Task: estimate the r²SCAN result for TaCuRhZn [No. 119].
Answer: volume 14 Å³/atom

Q: What does r²SCAN give for NH4BPO4F [No. 198]?
A: The distance to the next valence band is 0.00 eV.

Task: estimate the r²SCAN result for YMo2SbO9 [No. 15].
Answer: energy above hull 0.0 meV/atom, cohesive energy 5.73 eV/atom, density 4.48 g/cm³ and formation energy with spin-orbit coupling -2.385 eV/atom

Q: What does r²SCAN give for YZr5O12 [No. 1]?
A: The other spins edge below the valence band top is 0.07 eV and the other spins edge above the conduction band bottom is 3.35 eV.

Task: estimate the GGA-PBEsol result for LaRuAl [No. 12].
Answer: bulk modulus 78 GPa

Task: estimate the r2SCAN+SOC result for Y2Ru3Ga [No. 166].
Answer: spin magnetisation 0.22 T

Task: estimate the r2SCAN+SOC result for p-type transport in Na3RuH7 [No. 136] (remark: The holes are so heavy that they may hop rather than move in bands, which the calculation assumes).
Answer: Seebeck coefficient at 600 K (doping 1e+18 per cm³) 882 μV/K, Seebeck coefficient at 600 K (doping 1e+19 per cm³) 684 μV/K, Seebeck coefficient at 600 K (doping 1e+20 per cm³) 486 μV/K and Seebeck coefficient at 600 K (doping 1e+21 per cm³) 286 μV/K

Task: estimate the r²SCAN result for CuAuAl2S4 [No. 121].
Answer: electron mass (in the ab plane) 0.21 m_e and electron mass (along c) 0.29 m_e

Q: What does r2SCAN with HSE06 band edges give for C on N's site in SrNH [Pnma]?
A: The emission width at 300 K (hole capture at charge -1) is 0.50 eV.

Q: What does r²SCAN give for a self-trapped hole in Y2Mo4O15 [P21/c]?
A: The trapping energy is 0.76 eV, the level above valence band is 2.01 eV, the distortion energy is 1.25 eV and the hopping barrier is 0.45 eV.

Q: What does r2SCAN+rVV10 give for PdI4Br [No. 38]?
A: The states at Fermi level with spin-orbit coupling is 0.65 per eV per atom.

Task: estimate the GGA-PBEsol result for B3N2P [No. 21].
Answer: formation energy -0.6 eV/atom

Q: What does r²SCAN give for Zr2In3 [No. 43]?
A: The states at the Fermi level is 0.43 per eV per atom.

Task: estimate the r2SCAN+rVV10 result for Rb3ScSb2 [No. 72].
Answer: distance to the next valence band 0.49 eV

Task: estimate the HSE06 result for CaAuZn2Sn [No. 42].
Answer: computed band gap 0.0 eV

Q: What does r2SCAN with HSE06 band edges give for a Li substitutional on Sr (Li_Sr) in Sr3GaN3 [No. 176]?
A: The zero phonon line (electron capture at charge 0) is 0.83 eV, the relaxation energy (electron capture at charge 0) is 0.30 eV, the mean phonon energy (electron capture at charge 0) is 44 meV, the lower bound on the Huang Rhys factor (electron capture at charge 0) is 6.9, the classical barrier to nonradiative capture (electron capture at charge 0) is 0.23 eV and the emission peak if radiative (electron capture at charge 0) is 0.52 eV.